DFT (r2SCAN) gives CaMgW2O8 [I-4] a highest zone-centre vibration of the computed cell of 919.6 cm⁻¹.

DFT (r2SCAN) gives cubic intermetallic Ba3Ir4Sn4 [I-43m] a superconducting gap of 0.084 meV, a London penetration depth of 94 nm, a coherence length of 530 nm, a Sommerfeld coefficient with phonon enhancement of 25 mJ/(K² mol of formula units), a states of both spins at Fermi level of 0.65 per eV per atom and a plasma energy of 2.5 eV.

DFT (r2SCAN) predicts that rhombohedral intermetallic CoRh2IrAl4 [R-3m] has a formation energy of -0.97 eV per atom.

PBEsol+DMFT at 600 K with a fixed double counting, paramagnetic gives orthorhombic intermetallic Ni4Pd [Immm] (double counting: fixed, bands: pbesol, kelvin: 600) a paramagnet's gap by DMFT of 0.0 eV, a mass enhancement by DMFT of 2.11, an electronic heat capacity coefficient γ by DMFT, per formula unit of 100.7 mJ/(mol K²), a paramagnet's largest lasting local moment along one axis by DMFT of 0.38 μB and a largest instantaneous local moment along one axis by DMFT of 1.05 μB.

PET-OMAD-S (machine-learned potential) gives AuSnSb [P3m1] a formation energy of -0.08 eV per atom.

r2SCAN+rVV10 gives C10H14CdN4O4 [P-1] a hole mass (along a) of 1.6 m_e.

r2SCAN+rVV10 gives monoclinic Al(HPO4)(H2PO4)·4H2O [P2_1] an electron mass (at 5° from [10−1]) of 0.49 m_e, an electron mass (along b) of 0.50 m_e and an electron mass (at 3° from [101]) of 0.51 m_e.

r2SCAN+rVV10 gives a Hf5Ge3 (10-10)/FeSi (110) stack a shortest distance across of 2.46 Å and an interface dipole of -1.22 eV.

r2SCAN+rVV10 and r2SCAN predicts that tetragonal silver magnesium tin selenide (Ag2MgSnSe4) [I-4] has an elastic constant (C11) of 61.8 GPa, an elastic constant (C12) of 47.6 GPa, an elastic constant (C13) of 47.0 GPa, an elastic constant (C33) of 59.5 GPa, an elastic constant (C44) of 15.7 GPa and an elastic constant (C66) of 18.9 GPa.

r2SCAN+U predicts that orthorhombic lithium gadolinium manganese oxide (LiGdMnO3) [Cmcm] has a net magnetic moment of 0.33 μB per atom.

DD-RSH-CAM with spin-orbit coupling gives hexagonal copper scandium aluminum oxide (Cu3Sc2AlO6) [P6_3/mcm] a calculated band gap of 4.52 eV.

HSE06+BSE gives cubic barium gallium niobium oxide (Ba2GaNbO6) [Fm-3m] (-3% (111) biaxial strain) a binding energy of the lowest direct exciton of 0.744 eV and a refractive index at 589 nm with excitons of 2.269.